Calculated properties

Calculations on SrSbO<sub>2</sub>Te in Cmcm, orthorhombic with HSE06 hybrid DFT yield a magnitude of the largest Te magnetic moment within atomic spheres of 0.48 μB.
Calculations on CoZnRb<sub>3</sub>Cs<sub>3</sub>O<sub>5</sub> in Cm, monoclinic with HSE06 hybrid DFT yield a magnitude of the largest Co magnetic moment within atomic spheres of 2.40 μB and a magnitude of the largest O magnetic moment within atomic spheres of 0.16 μB.
With HSE06 hybrid DFT, we obtain for TiNb<sub>3</sub>P<sub>6</sub>O<sub>24</sub> in P1, triclinic a magnitude of the largest Ti magnetic moment within atomic spheres of 0.71 μB.
With HSE06 hybrid DFT, we obtain for Fe<sub>4</sub>P<sub>7</sub>O<sub>24</sub> in P-1, triclinic a magnitude of the largest Fe magnetic moment within atomic spheres of 4.06 μB and a magnitude of the largest O magnetic moment within atomic spheres of 0.50 μB.
Calculations on FeV<sub>5</sub>P<sub>6</sub>O<sub>24</sub> in P1, triclinic with HSE06 hybrid DFT yield a magnitude of the largest Fe magnetic moment within atomic spheres of 4.01 μB and a magnitude of the largest V magnetic moment within atomic spheres of 1.58 μB.
Calculations on FeCuAgO<sub>4</sub> in C2/m, monoclinic with HSE06 hybrid DFT yield a magnitude of the largest Fe magnetic moment within atomic spheres of 3.38 μB.
Calculations on Cr<sub>4</sub>Li<sub>3</sub>O<sub>8</sub> in R-3m, rhombohedral with HSE06 hybrid DFT yield a magnitude of the largest Cr magnetic moment within atomic spheres of 2.44 μB.
Calculations on Nb<sub>2</sub>CrCa<sub>2</sub>O<sub>8</sub> in P-1, triclinic with HSE06 hybrid DFT yield a magnitude of the largest Cr magnetic moment within atomic spheres of 3.06 μB.
Calculations on SrPaMoO6 in P-31c with HSE06 hybrid DFT yield a magnitude of the largest Mo magnetic moment within atomic spheres of 0.52 μB.
Calculations on VNbMg<sub>30</sub>O<sub>32</sub> in P4/mmm, tetragonal with HSE06 hybrid DFT yield a magnitude of the largest V magnetic moment within atomic spheres of 2.23 μB and a magnitude of the largest Nb magnetic moment within atomic spheres of 1.44 μB.
With HSE06 hybrid DFT, we obtain for GeVO<sub>2</sub> in C2/m, monoclinic a magnitude of the largest V magnetic moment within atomic spheres of 1.50 μB.
Calculations on C<sub>2</sub>H<sub>9</sub>FeNO<sub>7</sub>P<sub>2</sub> in P-1, triclinic with HSE06 hybrid DFT yield a magnitude of the largest Fe magnetic moment within atomic spheres of 3.45 μB.